crystal  space group  functional  magnetic moment [μB/formula unit]
tetragonal YOCl  P4/nmm  HSE06  0.00